Calculated properties

At the PBEsol level, TiNi6P4 [P-6m2] shows a unit-cell volume (11 atoms) of 125.2 Å³ and a volume per atom of 11.38 Å³.

At the r²SCAN level, hcp W shows a unit-cell volume (2 atoms) of 32.75 Å³.

According to r²SCAN, Pt13B2 [P-1, No. 2] has a unit-cell volume (15 atoms) of 228.2 Å³.

According to rev-vdW-DF2, Pb5S3Te2 [I4/mmm, No. 139] has a unit-cell volume of 623.6 Å³ and a number of formula units Z of 2.

At the PET-MAD-S 1.6 (machine-learned potential) level, MgCdGe2O6 [R3] shows a unit-cell volume (hexagonal axes) of 314.2 Å³ and a number of atoms in the cell of 30.

At the PBE level, Pb3IF5 [Cm] shows a unit-cell volume of 401.9 Å³ and a number of atoms in the cell of 18.

At the WC level, ordered Cd0.5Hg0.5S0.5Se0.5 [P3m1, No. 156] shows a unit-cell volume of 107.4 Å³ and a number of atoms in the cell of 4.

According to r²SCAN, Sc2Hf2CN3 [R-3m, No. 166] has a unit-cell volume (hexagonal axes, 48 atoms) of 564.0 Å³ and a volume per atom of 11.75 Å³.